Computed values

| Compound | Symmetry | Theory | Cell volume [Å³] | Number of formula units Z |
|---|---|---|---|---|
| trigonal AgCoPuCl$_6$ | P$\bar{3}$1c, #163 | r2SCAN+U | 454.7 | 2 |